Simulation summary

Compound; Symmetry; Functional; Result
Ge3N4; I-43d; optB88-vdW; "volume of the conventional unit cell (Z = 4) 329.8 Å³; volume per atom 11.78 Å³"
Hf₃STe₄Se; P1; r²SCAN+D3(BJ); "volume of the conventional unit cell (Z = 1) 261.4 Å³; volume per atom 29.04 Å³"
GaAl₃P₂Bi₂; R3m; DFT (PBEsol); "volume of the conventional unit cell (hexagonal axes) 617.0 Å³; number of atoms in the cell 24; volume per atom 25.71 Å³"
CaYFe₄O₇; C2; PBE+U; "volume of the conventional unit cell 350.7 Å³; number of formula units Z 2"
TiWMo₄Cr₂C₈; Fmm2; MACE-MPA-0 (machine-learned potential); "volume of the conventional unit cell 632.9 Å³; number of atoms in the cell 64"
CsBiCl₆; R3̄m; WC; volume of the conventional unit cell (hexagonal axes, 24 atoms) 805.3 Å³
Gd2SmRh9; R-3m; PBE+U; "volume of the conventional unit cell (hexagonal axes) 639.0 Å³; number of atoms in the cell 36; volume per atom 17.75 Å³"
BeGeAs₂; R3m; DFT (PBE); "volume of the conventional unit cell (hexagonal axes) 245.2 Å³; number of atoms in the cell 12"
CaUV2O9; Pmn21; DFT (r2SCAN); volume of the conventional unit cell (26 atoms) 410.5 Å³
K₂SCl₆; Fm3̄m; WC; volume of the conventional unit cell (Z = 4) 894.3 Å³
ZrSnPtSe4S2; Cm; rev-vdW-DF2; "volume of the conventional unit cell 420.9 Å³; number of formula units Z 2"
ScHf5N6; C2/m; DFT (r2SCAN); "volume of the conventional unit cell 276.2 Å³; number of atoms in the cell 24; volume per atom 11.51 Å³"
CaAg; Cmcm; DFT (r2SCAN); volume of the conventional unit cell (Z = 4) 214.9 Å³
BAlAs2; P3m1; PET-OMat-S (machine-learned potential); "volume of the conventional unit cell 74.79 Å³; number of formula units Z 1"
h-ScN; P63/mmc; DFT (PBE); volume of the conventional unit cell (4 atoms) 54.06 Å³
MgBeSe₂; Cm; r²SCAN+D3(BJ)-ATM; volume of the conventional unit cell (16 atoms) 337.8 Å³
CsLiO₂; C2/c; DFT (r2SCAN); "volume of the conventional unit cell 318.4 Å³; number of formula units Z 4"
Na₂LiMn(CO₃)(PO₄); P2₁/m; r²SCAN+U; "volume of the conventional unit cell 306.0 Å³; number of atoms in the cell 26; volume per atom 11.77 Å³"
CsLi₂BS₃; Pnma; DFT (r2SCAN); "volume of the conventional unit cell 647.6 Å³; number of atoms in the cell 28"
fcc palladium; -; PET-OMat-S (machine-learned potential); "volume of the conventional unit cell 61.31 Å³; number of atoms in the cell 4"
ZrCoPd₂; Pm; DFT (r2SCAN); "volume of the conventional unit cell 1171 Å³; number of formula units Z 19; volume per atom 15.41 Å³"
Pd₃CrS₄; P4₂/m; DFT (r2SCAN); "volume of the conventional unit cell 283.2 Å³; number of atoms in the cell 16"
Li₂MgSnS₄; I4̄; DFT (r2SCAN); "volume of the conventional unit cell 356.3 Å³; number of formula units Z 2"
Mg₂V₄O₉; C2/c; DFT (r2SCAN); "volume of the conventional unit cell 592.2 Å³; number of atoms in the cell 60"
Zr₃NiO; Cmcm; DFT (r2SCAN); "volume of the conventional unit cell (Z = 4) 320.6 Å³; volume per atom 16.03 Å³"
rock-salt zinc telluride; -; DFT (PBEsol); volume of the conventional unit cell (Z = 4) 181.5 Å³
Cs₂BiVO₄; C2; DFT (PBE); volume of the conventional unit cell (16 atoms) 407.2 Å³
CsKLaBiTe4; P2/m; AM05; "volume of the conventional unit cell 322.4 Å³; number of atoms in the cell 8"
Ta₂Se₈I; I422; PET-OMat-S (machine-learned potential); "volume of the conventional unit cell (Z = 4) 1250 Å³; volume per atom 28.41 Å³"
YScPdPt; Amm2; DFT (r2SCAN); volume of the conventional unit cell (Z = 2) 163.6 Å³
Pt5InP; P4/mmm; DFT (PBE); "volume of the conventional unit cell 113.0 Å³; number of atoms in the cell 7"
V3N; P6322; rMS-RPBEl; "volume of the conventional unit cell 91.58 Å³; number of formula units Z 2; volume per atom 11.45 Å³"